PET-OMat, anharmonic (SCPH), static frequency at 300 K (on a structure that the potential relaxed and DFT didn't) predicts that elpasolite Cs2NaLaCl6 (Fm-3m) (temperature: 300) has a static frequency of the lowest optical mode at Γ at 300 K by SCPH in a learned potential of -8 cm⁻¹. PET-OMAD, anharmonic (SCPH), static frequency at 300 K (on a structure that the potential relaxed and DFT didn't) gives Bi₂Li (#123) (temperature: 300) a static frequency of the lowest optical mode at Γ at 300 K by SCPH in a learned potential of 14 cm⁻¹. PET-OMAD, anharmonic (SCPH), static frequency at 300 K, on a structure that the potential relaxed and DFT didn't gives Pt₃KCsSe₄ (#42) (temperature: 300) a static frequency of the lowest optical mode at Γ at 300 K by SCPH in a learned potential of 46 cm⁻¹. PET-OMAD, anharmonic (SCPH), static frequency at 300 K, on a structure that the potential relaxed and DFT didn't gives GaAlTeO6 (P42nm) (temperature: 300) a static frequency of the lowest optical mode at Γ at 300 K by SCPH in a learned potential of 120 cm⁻¹. PET-OMAD, anharmonic (SCPH), static frequency at 300 K (on a structure that the potential relaxed and DFT didn't) predicts that ScTaO4 (I41md) (temperature: 300) has a static frequency of the lowest optical mode at Γ at 300 K by SCPH in a learned potential of 92 cm⁻¹.